Computed values

Mn2TmGe2 [I4/mmm, #139]
functional: r2SCAN
remark: 4f levels left out
calculated energy band gap: 0.0 eV